Computed values

Calculations on Ti6IrZn (space group Pm-3) with DFT (r2SCAN) yield a shortest Ti–Ti bond length of 2.51 Å, a Ti–Ir nearest-neighbor distance of 2.81 Å and a Ti–Zn nearest-neighbor distance of 2.81 Å.

Calculations on AlCoV2 (space group #139) with DFT (r2SCAN) yield a Co–Al nearest-neighbor distance of 2.43 Å, a V–Co nearest-neighbor distance of 2.52 Å and a shortest V–V bond length of 2.57 Å.

Calculations on SnBiSr2S5 (space group #36) with r2SCAN+rVV10 yield a Sn–S nearest-neighbor distance of 2.43 Å, a Bi–S nearest-neighbor distance of 2.59 Å and a Sr–S nearest-neighbor distance of 3.02 Å.

Calculations on Cu2NdGe2 (space group #139) with DFT (r2SCAN) yield a Cu–Ge nearest-neighbor distance of 2.44 Å and a Nd–Ge nearest-neighbor distance of 3.18 Å.

With DFT (r2SCAN), we obtain for ZnCo2Y5 (space group #140) a shortest Co–Co bond length of 2.26 Å, an Y–Co nearest-neighbor distance of 2.85 Å and an Y–Zn nearest-neighbor distance of 3.17 Å.

With DFT (r2SCAN), we obtain for Y2Co3 (space group Immm) a shortest Co–Co bond length of 2.38 Å and an Y–Co nearest-neighbor distance of 2.94 Å.

With DFT (r2SCAN), we obtain for Ca2Au6Si (space group Fm-3m) an Au–Si nearest-neighbor distance of 2.45 Å and a Ca–Au nearest-neighbor distance of 3.19 Å.

With r2SCAN+rVV10, we obtain for RhAuBr4 (space group #15) an Au–Br nearest-neighbor distance of 2.40 Å and a Rh–Br nearest-neighbor distance of 2.49 Å.

Calculations on LaZn4Ga3 (space group P4/mmm) with DFT (r2SCAN) yield a shortest Ga–Ga bond length of 2.45 Å, a Zn–Ga nearest-neighbor distance of 2.55 Å and a La–Ga nearest-neighbor distance of 3.28 Å.

Calculations on Co3W2Si (space group #194) with DFT (r2SCAN) yield a shortest Co–Co bond length of 2.30 Å, a Co–Si nearest-neighbor distance of 2.31 Å and a W–Co nearest-neighbor distance of 2.67 Å.

Calculations on Sc2Ni3IrGe4 (space group P-4m2) with DFT (r2SCAN) yield a Ni–Ge nearest-neighbor distance of 2.25 Å, an Ir–Ge nearest-neighbor distance of 2.43 Å and a Sc–Ge nearest-neighbor distance of 2.96 Å.

Calculations on Hg5TeSe4 (space group P3m1) with r2SCAN+rVV10 yield a Hg–Se nearest-neighbor distance of 2.65 Å and a Hg–Te nearest-neighbor distance of 2.78 Å.

Calculations on ZnAuYLa (space group #216) with DFT (r2SCAN) yield a La–Zn nearest-neighbor distance of 3.19 Å and an Y–Au nearest-neighbor distance of 3.19 Å.

With DFT (r2SCAN), we obtain for MoTiP2 (space group #44) a Mo–P nearest-neighbor distance of 2.44 Å and a Ti–P nearest-neighbor distance of 2.47 Å.

With DFT (r2SCAN), we obtain for Ga3Ni12W (space group #123) a Ni–Ga nearest-neighbor distance of 2.47 Å, a shortest Ni–Ni bond length of 2.49 Å and a W–Ni nearest-neighbor distance of 2.50 Å.

With DFT (r2SCAN), we obtain for W3ScB4 (space group #25) a shortest B–B bond length of 1.82 Å, a W–B nearest-neighbor distance of 2.33 Å and a Sc–B nearest-neighbor distance of 2.41 Å.

Calculations on BiHf3 (space group #63) with DFT (r2SCAN) yield a shortest Hf–Hf bond length of 2.99 Å and a Hf–Bi nearest-neighbor distance of 3.05 Å.

Calculations on Al2TiZr (space group #123) with DFT (r2SCAN) yield a Ti–Al nearest-neighbor distance of 2.84 Å and a shortest Zr–Zr bond length of 2.94 Å.

With r2SCAN+U, we obtain for MgFe2P2O8 (space group #15) a P–O nearest-neighbor distance of 1.49 Å, a Fe–O nearest-neighbor distance of 1.96 Å and a Mg–O nearest-neighbor distance of 1.96 Å.

Calculations on C11H10N2O3 (space group #2) with r2SCAN+rVV10 yield a C–H nearest-neighbor distance of 1.08 Å, a C–O nearest-neighbor distance of 1.22 Å, an O–N nearest-neighbor distance of 1.23 Å, a C–N nearest-neighbor distance of 1.24 Å and a shortest C–C bond length of 1.38 Å.

Calculations on Rb3BiP2O8 (space group #164) with DFT (r2SCAN) yield a P–O nearest-neighbor distance of 1.51 Å, a Bi–O nearest-neighbor distance of 2.34 Å and a Rb–O nearest-neighbor distance of 2.70 Å.

Calculations on Pd4Zr3P4 (space group #71) with DFT (r2SCAN) yield a Pd–P nearest-neighbor distance of 2.36 Å and a Zr–P nearest-neighbor distance of 2.69 Å.

Calculations on Sr3MgNb2O9 (space group P-3m1) with DFT (r2SCAN) yield a Nb–O nearest-neighbor distance of 1.91 Å, a Mg–O nearest-neighbor distance of 2.04 Å and a Sr–O nearest-neighbor distance of 2.82 Å.

With r2SCAN+U, we obtain for Cs2PdPu3O12 (space group R-3) a Pu–O nearest-neighbor distance of 1.92 Å, a Pd–O nearest-neighbor distance of 1.98 Å and a Cs–O nearest-neighbor distance of 3.37 Å.

Calculations on UHg2PbO6 (space group #148) with DFT (r2SCAN) yield a U–O nearest-neighbor distance of 2.10 Å, a Hg–O nearest-neighbor distance of 2.19 Å and a Pb–O nearest-neighbor distance of 2.50 Å.

With r2SCAN+U, we obtain for Ni2MgO4 (space group #2) a shortest O–O bond length of 1.43 Å, a Ni–O nearest-neighbor distance of 1.87 Å and a Mg–O nearest-neighbor distance of 2.04 Å.

Calculations on Au4Mg2LaCa (space group #123) with DFT (r2SCAN) yield a Ca–Au nearest-neighbor distance of 3.00 Å, a Mg–Au nearest-neighbor distance of 3.00 Å and a La–Au nearest-neighbor distance of 3.11 Å.

With DFT (r2SCAN), we obtain for ZnCr4Se8 (space group F-43m) a Zn–Se nearest-neighbor distance of 2.41 Å and a Cr–Se nearest-neighbor distance of 2.48 Å.

With r2SCAN+rVV10, we obtain for HgIn2Se4 (space group I-4) an In–Se nearest-neighbor distance of 2.60 Å and a Hg–Se nearest-neighbor distance of 2.67 Å.

Calculations on AuPdRhZr (space group #47) with DFT (r2SCAN) yield a Pd–Au nearest-neighbor distance of 2.77 Å and a Zr–Rh nearest-neighbor distance of 2.77 Å.

With DFT (r2SCAN), we obtain for MgCo3In2 (space group P4/mmm) a Co–In nearest-neighbor distance of 2.68 Å and a Mg–Co nearest-neighbor distance of 2.71 Å.

With r2SCAN+U, we obtain for RuCuSr2O6 (space group #87) a Ru–O nearest-neighbor distance of 1.91 Å, a Cu–O nearest-neighbor distance of 1.96 Å and a Sr–O nearest-neighbor distance of 2.59 Å.